Calculated properties

Formula	Symmetry	Functional	Density of states at the Fermi energy [per eV per atom]
Al₁₂Sr	I4/mmm, #139	r²SCAN	0.41
AsBiPd₄	C2/c, #15	r²SCAN	0.48
AgBaZn₃	Fmm2, #42	r²SCAN	0.51
Fe₂NiPd	I4/mmm, #139	r²SCAN	0.62